Computed values

1. Hf7SiO16 (space group P-1): r2SCAN NN Si–O separation 1.73 Å, NN Hf–O separation 1.98 Å
2. MoCrAs2P2 (space group Cm): rMS-RPBEl (remark: doubtful: it includes the strain energy of another functional's geometry) enthalpy of formation -0.28 eV atom⁻¹
3. CuZn4 (space group I4/m): r2SCAN (remark: metallic, and in good metals electrons carry most of the heat) bulk/shear modulus ratio 3.69, v_l 4.25 km s⁻¹, transverse acoustic velocity 1.90 km s⁻¹, average sound speed v_avg 2.14 km s⁻¹, Debye temp. 269 K, minimum lattice contribution to the thermal conductivity 0.80 W/(m K)
4. AlGaAs2 (112) [zincblende (110)] on Ge (110), coincidence cell 2: r²SCAN+rVV10 W_sep 2.11 J/m², min. cross-interface atomic distance 2.44 Å, interface dipole barrier -0.22 eV
5. rhombohedral Al2O3 (01-12)/SnO2 (100) heterostructure, coincidence cell 2: r²SCAN+rVV10 with HSE06 band edges ΔE_v (Al2O3 relative to SnO2) -0.715 eV, ΔE_c (Al2O3 relative to SnO2) 4.63 eV
6. V4Fe5Ge (space group P4/mmm): r2SCAN (remark: doubtful) enthalpy of formation -0.03 eV atom⁻¹
7. NiRh2Pt (space group I-4m2): r2SCAN CIELAB lightness 91, redness (a*) -1, CIE b* 4, CIELAB chroma C* 5
8. NaIrSe2 (space group R3m), same cell size and shape as NaIrS2: HSE06 calculated band gap 1.68 eV
9. Mn15SnO24 (space group R-3): HSE06 magnitude of the largest Mn magnetic moment within atomic spheres 3.46 μB
10. LaAgO3 (space group R-3c), same cell size and shape as LaCuO3: M11-L calculated band gap 0.00 eV
11. C6H16O4P2 (space group P-1), under 8 GPa pressure: HSE06+D3 m_e* 0.95 mₑ
12. La2Ag3ZnSn4 (space group P-4m2): r2SCAN density of states at the Fermi level 0.28 per eV per atom
13. Cs2SnS14 (space group P21/c): r²SCAN+rVV10 shifted to the HSE06 gap n(589 nm) for E ⊥ bc 2.40, refractive index n in the crystallographic c direction at λ = 589 nm 2.44, refractive index at 589 nm for light polarized along b 2.47
14. monoclinic HfO2 (space group P21/c): r²SCAN+rVV10 calculated band gap 4.59 eV; vs experimental value: band gap = 5.8 eV (monoclinic)
15. C4H16Cd2O15S (space group C2/c): r²SCAN+rVV10 m_dh* 13 mₑ, valence-band effective DOS at 300 K 1.2e+21 per cm³, splitting of the top two valence bands 0.00 eV
16. Ba3Ga2Si4 (space group C2/m): r2SCAN (remark: metallic, and in good metals electrons carry most of the heat) bulk/shear modulus ratio 1.31, v_l 4.84 km s⁻¹, transverse acoustic velocity 2.98 km s⁻¹, average sound speed v_avg 3.28 km s⁻¹, Debye temp. 330 K, minimum lattice contribution to the thermal conductivity 0.68 W/(m K)
17. In2TeSe2 (space group I41md), interstitial Se, at the defect's most favorable μ limit: r²SCAN+rVV10 with HSE06 band edges (remark: further charges may be stable) charge-state 0 formation energy (E_F at the VB maximum) 0.66 eV, charge-state -2 formation energy (E_F at the VB maximum) 4.58 eV
18. AgPb5Cl12 (space group C2/m): HSE06 calculated band gap 1.50 eV
19. AgPb on amorphous Al2O3: r²SCAN with HSE06 band edges (remark: a learned potential made the glass; doubtful) p-SBH 4.33 eV
20. Cu2ZrTe2Se (space group C2/m), holes: r²SCAN + spin-orbit coupling (remark: The undoped crystal's own electrons and holes change the coefficient by 10 μV/K or more up to 10¹⁸ per cm³ at 300 K, up to 10¹⁹ at 600 K and up to 10²⁰ at 900 K, and the second set's often at heavier doping and lower temperature too. Those values hang on the gap, and on giving electrons and holes the same relaxation time. r2SCAN usually makes a gap too narrow. HSE06 gives these bands a gap of 0.60 eV) Seebeck coefficient (1e+18 cm⁻³ doping, 900 K) 64 μV K⁻¹, Seebeck coefficient (1e+19 cm⁻³ doping, 900 K) 105 μV K⁻¹, Seebeck coefficient (1e+20 cm⁻³ doping, 900 K) 170 μV K⁻¹, Seebeck coefficient (1e+21 cm⁻³ doping, 900 K) 86 μV K⁻¹
21. PbZnP2O7 (space group P21/c): r²SCAN shifted to the HSE06 gap + spin-orbit coupling lowest photon energy with direct absorption coefficient α_dir ≥ 1 μm⁻¹ 5.42 eV, calculated optical absorption onset relative to E_g 0.07 eV, lowest photon energy with direct absorption coefficient α_dir ≥ 10 μm⁻¹ 5.71 eV, direct absorption coefficient at 589 nm 0.00 per μm, ideal solar cell efficiency for a 0.5 μm thick absorber with direct absorption only 0.0 %
22. La3Te2S (space group P-3m1): r²SCAN+rVV10 maximum ρλ over the transport axes 20.7 ×10⁻¹⁶ Ω m²
23. Ba2Mg2Sb3 (space group C2/m): GLLB-SC calculated min. direct gap 0.930 eV
24. CoPtAl2 (space group P4/mmm): r2SCAN absorption cross section per unit volume of a small sphere in water from 400 to 700 nm 20 μm²/μm³, absorption cross section per unit volume of a small sphere in water from 700 to 1350 nm 8.7 μm²/μm³